Calculated properties

monoclinic Al$_{2}$Si$_{2}$O$_{7}$ (P2$_{1}$/c, no. 14) by Boltzmann equation in r2SCAN -> proportion of κ$_{L}$ due to wave-like phonon tunnelling at 300 K (Boltzmann equation, r2SCAN) 2.72 %, max/min LTC anisotropy at 300 K (DFT-r2SCAN + BTE) 1.27, lowest directional κ$_{L}$ at 300 K (r2SCAN) 16.9 W m-1 K-1, mean fractional phonon linewidth at T = 300 K from r²SCAN Boltzmann transport calculations 0.97 %, lattice thermal conductivity (κ$_{xx}$ + κ$_{yy}$ + κ$_{zz}$)/3 at 300 K (r2SCAN, BTE) 19.08 W m-1 K-1